Calculated properties

compound & symmetry & method & result \\
\hline
Zr3C2Sb & P63/mmc & r²SCAN & unit cell volume (12 atoms) 195.8 Å³ \\
Sr3Au2Ge2 & C2/m & PBEsol & unit cell volume (Z = 2) 381.0 Å³ \\
Rh4Fe & R-3m & PBEsol & volume of the conventional unit cell (hexagonal axes, Z = 3) 196.9 Å³; volume per atom 13.13 Å³ \\
Al₄GeP₄S & P3m1, trigonal & HSE06+D3 & conventional cell volume (10 atoms) 203.6 Å³ \\